Computed values

Within MS0, CeNiO₃ (R3̄c) is found to have a unit cell volume (hexagonal axes) of 330.5 Å³ and a number of atoms in the cell of 30.
Within hybrid DFT (HSE06), BaLa₄Y₄ (I4/mmm) is found to have a cell volume (Z = 2) of 682.5 Å³.
Ca₃Au₄Zn₇ (C2/m) was studied in DFT (r2SCAN), where its unit-cell volume equals 529.5 Å³ and its number of formula units Z equals 2.
Within MACE-MPA-0 (machine-learned potential), SbPO4 (P21/m) (remark: doubtful) is found to have a volume of the conventional unit cell of 180.2 Å³ and a number of formula units Z of 2.